PBEsol run on MoHf₃N₄ (space group P6̄m2, hexagonal) finished: electronic DOS in a window of about ±0.2 eV centered on the Fermi energy = 0.515 states/eV per atom
r²SCAN+rVV10 run on NaMgSn (space group P63/mmc) finished: mass per unit volume = 3.73 g/cm3, formation energy with respect to competing phases = 63 meV per atom, crystal binding energy relative to isolated atoms = 2.35 eV/atom, N(EF) = 0.38 per eV per atom
PBEsol run on elpasolite cesium sodium lanthanum bromide (space group Fm3̄m, cubic) finished: formation energy from the elements = -1.8 eV/atom
MACE-MPA-0 (machine-learned potential) run on NaLiTaNbO6 (space group R3) finished: elastic constant C44 = 47.71 GPa, frequency of the highest optical mode at Γ in the computed cell = 895.9 cm⁻¹, ΔE_mix vs. R3 Li₂TaNbO₆ and R3 Na₂TaNbO₆ = 14.98 meV per atom, VRH Poisson's ratio = 0.244, polycrystalline longitudinal sound velocity = 5.437 km s⁻¹, aggregate shear-wave velocity VS = 3.165 km s⁻¹
PBE run on BePtTa₄ (space group P4/nbm, tetragonal) finished: mass per unit volume = 15.68 g/cm3, formation energy with respect to competing phases = 29 meV per atom, crystal binding energy relative to isolated atoms = 7.28 eV/atom, N(EF) = 0.65 per eV per atom
rev-vdW-DF2 run on SnGeSTe (space group Pmc2₁, orthorhombic) (remark: doubtful: the gap is so narrow that the bands may be inverted) finished: electron band mass = 0.35 m0
optB86b-vdW run on ZrLu₂O₂I₄ (space group P3m1, trigonal) finished: net spin moment = 0.0 μB per atom
PBEsol run on Si₂GeO₆ (space group C222, orthorhombic) (remark: doubtful) finished: harmonic mean of the directional hole effective masses = 3.024 m0
r²SCAN+rVV10 run on vanadium dioxide fluoride (space group P2₁/c, monoclinic) finished: formation energy from the elements = -2.6 eV/atom
anisotropic Eliashberg theory in r²SCAN run on ZrBeB (space group P-6m2) finished: Tc (anisotropic Eliashberg, r2SCAN) = 0.9 K
r²SCAN+rVV10 run on CdCl (space group C2/m) finished: formation energy with respect to competing phases = 65 meV per atom
PET-OMat-S (machine-learned potential) run on Heusler SnAg₂Li finished: frequency of the lowest Γ-point optical mode (negative values denote imaginary frequencies) = 78.28 cm⁻¹
r2SCAN run on Mn₄K₂GeS₃ (space group Amm2, orthorhombic) finished: mass per unit volume = 3.44 g/cm3, formation energy with respect to competing phases = 82 meV per atom, crystal binding energy relative to isolated atoms = 3.63 eV/atom
r²SCAN+U run on dipotassium hexafluoronickelate (space group Fm3̄m, cubic) finished: mass per unit volume = 3.21 g/cm3
PBEsol run on InAl2As2Sb (space group I-4m2) finished: mass per unit volume = 4.567 g/cm3, average distance from each atom to its closest neighbor = 2.543 Å, a = 4.224 Å, lattice parameter c = 17.95 Å, average of the 4 shortest interatomic distances from the As site = 2.564 Å
r²SCAN+rVV10 run on caesium tin chloride (space group R3m, rhombohedral) finished: mass per unit volume = 3.50 g/cm3, formation energy with respect to competing phases = 27 meV per atom, crystal binding energy relative to isolated atoms = 3.33 eV/atom [expt.: CsSnCl3 (monoclinic, P21/c): density = 3.45 g/cm³ (single crystal, directly measured density)]
HSE06 run on barium zinc oxysulfide (space group Cmcm, orthorhombic) finished: net spin moment = 0.0 μB per atom
r2SCAN run on FeLi₂Br₄ (space group Cmmm, orthorhombic) finished: largest atomic magnetic moment = 3.58 μB, magnetisation μ0M = 0.00 T, energetic preference for ferromagnetism over the lowest-lying alternative ordering = -3 meV per magnetic atom
PBE run on cesium triiodogermanate (space group R3m, rhombohedral) finished: mass per unit volume = 4.25 g/cm3, formation energy with respect to competing phases = -15 meV per atom, crystal binding energy relative to isolated atoms = 2.53 eV/atom
r2SCAN run on AlNbPt₂ (space group P6₃/mmc, hexagonal) finished: mass per unit volume = 13.00 g/cm3, formation energy with respect to competing phases = 52 meV per atom, crystal binding energy relative to isolated atoms = 6.20 eV/atom, N(EF) = 0.53 per eV per atom
r²SCAN, of the electrons alone, at long wavelengths run on BaZnB2O5 (space group C2) finished: refractive index = 1.696, Δn = 0.120
PBEsol run on C15 HfZn2 (space group Fd-3m) finished: formation energy from the elements = -0.2 eV/atom
HSE06 run on SbSI (space group R-3m) finished: computed Eg^dir = 1.75 eV [expt.: SbSI (phase not stated): smallest direct gap = 2.03 eV (thermoabsorption)]
a learned potential, quasi-harmonic to first order, on a structure that the potential relaxed and DFT didn't run on layered lithium chromite (space group R3̄m, rhombohedral) finished: average linear thermal expansion coefficient at 300 K (machine-learning potential) = 12.7 ppm/°C, Grüneisen γ (300 K, ML potential) = 1.43, constant-volume temperature derivative of pressure at 300 K from a machine-learned force field = 5.01 MPa/K, αa(300 K) from a machine-learned interatomic potential = 9.2 ppm/°C, b-axis CTE at 300 K (ML potential) = 9.2 ppm/°C, linear thermal expansion coefficient αc at 300 K calculated with a machine learning interatomic potential = 19.7 ppm/°C
PBEsol run on AuPt (space group R3̄m, rhombohedral) (remark: doubtful) finished: lattice parameter c = 14.04 Å
r2SCAN run on NbAlSr₂N₄ (space group P4mm, tetragonal) finished: mass per unit volume = 4.96 g/cm3, formation energy with respect to competing phases = 132 meV per atom, crystal binding energy relative to isolated atoms = 5.34 eV/atom
r²SCAN+U run on NiLi₄SbO₆ (space group C2, monoclinic) finished: net spin moment = 0.0 μB per atom
rev-vdW-DF2 run on Sr2PbN (space group Cmcm) finished: formation energy from the elements = -0.7 eV/atom
r2SCAN run on Pt₃Y₂Ge₃Si₂ (space group C2, monoclinic) finished: mass per unit volume = 9.60 g/cm3, formation energy with respect to competing phases = 67 meV per atom, crystal binding energy relative to isolated atoms = 5.52 eV/atom, N(EF) = 0.25 per eV per atom
GLLB-SC run on sodium indate (space group R3̄m, rhombohedral), uniaxially strained by -2.25% along [0001] (remark: doubtful) finished: harmonic mean of the directional hole effective masses = 1.821 m0
PBEsol run on L12 Ag₃Au (remark: without LO-TO splitting) finished: highest Γ-point phonon frequency = 172 cm⁻¹
PBEsol run on Zn₁₇Tm₂ (space group R3̄m, rhombohedral) finished: f-electron excitation energy to the unoccupied bands in the Hubbard-I approximation = 5.1 eV